Compound & Space group & Theory & Result \\
\hline
ilmenite-type MgGeO3 & R-3 & PET-OMAD-S (machine-learned potential) & cell volume V (hexagonal axes, Z = 6) 293.7 Å³ \\
BaCr$_{4}$InO$_{7}$ & F$\bar{4}$3m & MACE-MPA-0 (machine-learned potential) & cell volume V 765.6 Å³; number of formula units Z 4 \\
W & Im-3m & r²SCAN+D3 & cell volume V (2 atoms) 31.50 Å³ \\
wurtzite GaN & P63mc & RPBE & cell volume V (4 atoms) 48.16 Å³; volume per atom 12.04 Å³ \\
Mg$_{2}$CuAlTe$_{4}$ & I$\bar{4}$2m & r²SCAN & cell volume V (16 atoms) 487.3 Å³ \\
ScAg$_{2}$Zn & Fm$\bar{3}$m & PET-MAD-S 1.6 (machine-learned potential) & cell volume V 277.8 Å³; number of formula units Z 4; volume per atom 17.36 Å³ \\
magnetoplumbite (lead hexaferrite) & - & r²SCAN+rVV10 & cell volume V 678.4 Å³; number of atoms in the cell 64 \\
Y$_{3}$C & R$\bar{3}$m & r²SCAN & cell volume V (hexagonal axes, 12 atoms) 312.7 Å³; volume per atom 26.06 Å³ \\
CaAlAg4 & F-43m & DFT-LDA & cell volume V 444.9 Å³; number of atoms in the cell 24 \\
Mg$_{4}$TiSiO$_{8}$ & F$\bar{4}$3m & GGA-PBEsol & cell volume V (Z = 4) 558.7 Å³ \\
Al3BN2P2 & Cm & PET-OMat-S (machine-learned potential) & cell volume V (16 atoms) 213.0 Å³ \\
AgBeP & P4/nmm & r²SCAN+rVV10 & cell volume V 86.76 Å³; number of atoms in the cell 6 \\
KLuRuH6 & F-43m & vdW-DF2 & cell volume V 399.6 Å³; number of formula units Z 4 \\
Cs$_{3}$Ca$_{2}$MgBi$_{3}$ & Pmmn & r²SCAN+rVV10 & cell volume V (18 atoms) 756.7 Å³ \\
Hf$_{4}$ZrN$_{5}$ & I4/m & PET-OMAD-S (machine-learned potential) & cell volume V 229.0 Å³; number of formula units Z 2; volume per atom 11.45 Å³ \\
HgCl (mercurous chloride) & P2$_{1}$/c & r²SCAN+rVV10 & cell volume V 419.5 Å³; number of atoms in the cell 16; volume per atom 26.22 Å³ \\
Pt$_{2}$AsTe & P$\bar{6}$m2 & AM05 & cell volume V 78.55 Å³; number of atoms in the cell 4 \\
ThAu & Cmcm & r²SCAN & cell volume V (8 atoms) 208.6 Å³ \\
Sr$_{2}$Ca$_{2}$MgCdAs$_{2}$Sb$_{2}$ & Cm & MS1 & cell volume V 600.3 Å³; number of formula units Z 2; volume per atom 30.01 Å³ \\
KLiTa2O6 & R3 & GGA-PBEsol & cell volume V (hexagonal axes) 452.6 Å³; number of formula units Z 3 \\
NiZnGa$_{2}$ & P$\bar{3}$m1 & optB86b-vdW & cell volume V (4 atoms) 63.84 Å³ \\
MoP2 & I4/mcm & r²SCAN & cell volume V 174.6 Å³; number of formula units Z 4 \\
beta-LiAl & Fd-3m & PET-OMAD-S (machine-learned potential) & cell volume V 252.2 Å³; number of formula units Z 8 \\
CsO$_{3}$Br & R3m & MACE-MPA-0 (machine-learned potential) & cell volume V (hexagonal axes) 335.7 Å³; number of formula units Z 3 \\